DFT results

compound & space group & case & functional & result \\
\hline
tetragonal Zr2GeSiS2 & P-4m2 & - & HSE & theoretical band gap 0.00 eV \\
rhombohedral Nb2W5 & R-3m & - & r²SCAN & plasma frequency 6.62 eV; root mean square (RMS) electron velocity on the Fermi surface 8.38 ×10⁵ m/s; resistivity–mean free path product (ρλ) 9.84 ×10⁻¹⁶ Ω m²; minimum plasma energy ħω_p 6.28 eV; plasma frequency along the direction where it is highest 6.79 eV; ρλ product along the best axis 9.60 ×10⁻¹⁶ Ω m² \\
monoclinic sodium hydroselenide (NaHSe) & P21/m & - & DFT-LDA & Hill-averaged shear modulus GH 11.81 GPa; Young's modulus (Voigt–Reuss–Hill average) 30.63 GPa; Poisson's ratio from the Hill-averaged bulk and shear moduli 0.296; longitudinal sound speed in the polycrystalline material 3.558 km/s; transverse elastic wave velocity in the polycrystal 1.914 km/s \\
monoclinic Sc2Pd2Ga & C2/c & - & r²SCAN & average QTAIM atomic volume of Sc 11.6 Å³; average QTAIM atomic volume of Pd 22.8 Å³; average QTAIM atomic volume of Ga 20.3 Å³ \\
trigonal MnTi3S6 & P-31c & - & HSE & theoretical band gap 0.21 eV \\
HfTi2Pt4Sb4 & I-42m & (110) surface, ending in Pt over Ti2Sb2, from the bulk band edges & HSE & VBM depth below vacuum 4.84 eV \\
YAg/GaN(000-1) metal-semiconductor junction & - & - & r²SCAN & interfacial energy σ 0.22 J m⁻² \\
hexagonal potassium metagallate (KGaO2) & P63/mmc & - & HSE06+BSE & refractive index at 589 nm including excitonic effects 1.976 \\